{"formula": "Rb2SiH6", "sg": "Fm-3m", "xc": "BLYP", "cell volume (Z = 4) [Å³]": 585.1}
{"formula": "SrCaS6", "sg": "P-4", "xc": "r2SCAN+D3(BJ)", "cell volume [Å³]": 167.8, "number of atoms in the cell": 8}
{"formula": "BiInSTe2", "sg": "R3m", "xc": "r2SCAN+D3(BJ)", "cell volume (hexagonal axes) [Å³]": 890.7, "number of formula units Z": 6, "volume per atom [Å³]": 29.69}
{"formula": "Ti3Mo5", "sg": "Im-3m", "xc": "optB88-vdW", "cell volume [Å³]": 250.6, "number of atoms in the cell": 16, "volume per atom [Å³]": 15.66}
{"formula": "AgAl2S3I", "sg": "Cm", "xc": "r²SCAN", "cell volume (14 atoms) [Å³]": 344.8}
{"formula": "YWB4", "sg": "Pbam", "xc": "MACE-MPA-0 (machine-learned potential)", "cell volume (24 atoms) [Å³]": 254.4, "volume per atom [Å³]": 10.60}
{"formula": "BaPuTiO6", "sg": "P-31c", "xc": "r²SCAN", "cell volume (18 atoms) [Å³]": 288.4}
{"formula": "Cd2SSe", "sg": "R-3m", "xc": "GGA-PBEsol", "cell volume (hexagonal axes, 12 atoms) [Å³]": 252.5}